orthorhombic BaMoON2 [C222_1, orthorhombic], hole carriers; r²SCAN with spin–orbit coupling (remark: The undoped crystal's own electrons and holes change the coefficient by 10 μV/K or more up to 10¹⁸ per cm³ at 900 K, and the second set's often at heavier doping and lower temperature too. Those values hang on the gap, and on giving electrons and holes the same relaxation time. r2SCAN usually makes a gap too narrow. HSE06 gives these bands a gap of 1.85 eV); Seebeck coefficient α for a doping density of 1e+18/cm³ at 900 K: 586 uV/K; Seebeck coefficient α for a doping density of 1e+19/cm³ at 900 K: 609 uV/K; Seebeck coefficient α for a doping density of 1e+20/cm³ at 900 K: 414 uV/K; Seebeck coefficient α for a doping density of 1e+21/cm³ at 900 K: 223 uV/K
rhombohedral Na8CeSi6O18 [R-3m, rhombohedral], conduction electrons; HSE06 with spin–orbit coupling (remark: The electrons are so heavy that they may hop rather than move in bands, which the calculation assumes); Seebeck coefficient α for a doping density of 1e+18/cm³ at 900 K: -927 uV/K; Seebeck coefficient α for a doping density of 1e+19/cm³ at 900 K: -729 uV/K; Seebeck coefficient α for a doping density of 1e+20/cm³ at 900 K: -530 uV/K; Seebeck coefficient α for a doping density of 1e+21/cm³ at 900 K: -325 uV/K
orthorhombic BaSi2, conduction electrons; r²SCAN with spin–orbit coupling (remark: The undoped crystal's own electrons and holes change the coefficient by 10 μV/K or more up to 10¹⁸ per cm³ at 900 K, and the second set's often at heavier doping and lower temperature too. Those values hang on the gap, and on giving electrons and holes the same relaxation time. r2SCAN usually makes a gap too narrow. HSE06 gives these bands a gap of 1.28 eV); Seebeck coefficient α for a doping density of 1e+18/cm³ at 900 K: -559 uV/K; Seebeck coefficient α for a doping density of 1e+19/cm³ at 900 K: -538 uV/K; Seebeck coefficient α for a doping density of 1e+20/cm³ at 900 K: -345 uV/K; Seebeck coefficient α for a doping density of 1e+21/cm³ at 900 K: -161 uV/K
rhombohedral Sc2SiS [R-3m, rhombohedral], conduction electrons; HSE06 with spin–orbit coupling; Seebeck coefficient α for a doping density of 1e+18/cm³ at 900 K: -12 uV/K; Seebeck coefficient α for a doping density of 1e+19/cm³ at 900 K: -12 uV/K; Seebeck coefficient α for a doping density of 1e+20/cm³ at 900 K: -13 uV/K; Seebeck coefficient α for a doping density of 1e+21/cm³ at 900 K: -16 uV/K
monoclinic Sr2YTaO6 [P2_1/c, monoclinic], conduction electrons; r²SCAN with spin–orbit coupling; Seebeck coefficient α for a doping density of 1e+18/cm³ at 900 K: -733 uV/K; Seebeck coefficient α for a doping density of 1e+19/cm³ at 900 K: -535 uV/K; Seebeck coefficient α for a doping density of 1e+20/cm³ at 900 K: -342 uV/K; Seebeck coefficient α for a doping density of 1e+21/cm³ at 900 K: -172 uV/K
monoclinic Hg2Ge2As3P [C2, monoclinic], conduction electrons; r²SCAN with spin–orbit coupling (remark: The undoped crystal's own electrons and holes change the coefficient by 10 μV/K or more up to 10¹⁸ per cm³ at 300 K, up to 10¹⁹ at 600 K and up to 10¹⁹ at 900 K, and the second set's often at heavier doping and lower temperature too. Those values hang on the gap, and on giving electrons and holes the same relaxation time. r2SCAN usually makes a gap too narrow. HSE06 gives these bands a gap of 0.04 eV); Seebeck coefficient α for a doping density of 1e+18/cm³ at 900 K: -49 uV/K; Seebeck coefficient α for a doping density of 1e+19/cm³ at 900 K: -94 uV/K; Seebeck coefficient α for a doping density of 1e+20/cm³ at 900 K: -143 uV/K
orthorhombic BaLaAuTe3 [Cmcm, orthorhombic], conduction electrons; r²SCAN with spin–orbit coupling (remark: The undoped crystal's own electrons and holes change the coefficient by 10 μV/K or more up to 10¹⁸ per cm³ at 900 K, and the second set's often at heavier doping and lower temperature too. Those values hang on the gap, and on giving electrons and holes the same relaxation time. r2SCAN usually makes a gap too narrow. HSE06 gives these bands a gap of 1.17 eV); Seebeck coefficient α for a doping density of 1e+18/cm³ at 900 K: -583 uV/K; Seebeck coefficient α for a doping density of 1e+19/cm³ at 900 K: -436 uV/K; Seebeck coefficient α for a doping density of 1e+20/cm³ at 900 K: -243 uV/K; Seebeck coefficient α for a doping density of 1e+21/cm³ at 900 K: -78 uV/K
monoclinic C2H2N8O3Pb [C2/c, monoclinic], hole carriers; HSE06 with spin–orbit coupling; Seebeck coefficient α for a doping density of 1e+18/cm³ at 900 K: 791 uV/K; Seebeck coefficient α for a doping density of 1e+19/cm³ at 900 K: 593 uV/K; Seebeck coefficient α for a doping density of 1e+20/cm³ at 900 K: 394 uV/K; Seebeck coefficient α for a doping density of 1e+21/cm³ at 900 K: 193 uV/K
LaAgTeS [R-3m], holes; HSE06 with spin–orbit coupling; Seebeck coefficient α for a doping density of 1e+18/cm³ at 900 K: 629 uV/K; Seebeck coefficient α for a doping density of 1e+19/cm³ at 900 K: 432 uV/K; Seebeck coefficient α for a doping density of 1e+20/cm³ at 900 K: 242 uV/K; Seebeck coefficient α for a doping density of 1e+21/cm³ at 900 K: 108 uV/K
orthorhombic Cu2CdSiTe2S2 [Fmm2, orthorhombic], conduction electrons; HSE06 with spin–orbit coupling; Seebeck coefficient α for a doping density of 1e+18/cm³ at 900 K: -516 uV/K; Seebeck coefficient α for a doping density of 1e+19/cm³ at 900 K: -324 uV/K; Seebeck coefficient α for a doping density of 1e+20/cm³ at 900 K: -156 uV/K
vacancy-ordered double perovskite Cs2PtBr6, conduction electrons; HSE06 with spin–orbit coupling; Seebeck coefficient α for a doping density of 1e+18/cm³ at 900 K: -651 uV/K; Seebeck coefficient α for a doping density of 1e+19/cm³ at 900 K: -453 uV/K; Seebeck coefficient α for a doping density of 1e+20/cm³ at 900 K: -259 uV/K; Seebeck coefficient α for a doping density of 1e+21/cm³ at 900 K: -87 uV/K
inverse perovskite Sr3GeO [Pnma, orthorhombic], conduction electrons; HSE06 with spin–orbit coupling; Seebeck coefficient α for a doping density of 1e+18/cm³ at 900 K: -367 uV/K; Seebeck coefficient α for a doping density of 1e+19/cm³ at 900 K: -352 uV/K; Seebeck coefficient α for a doping density of 1e+20/cm³ at 900 K: -179 uV/K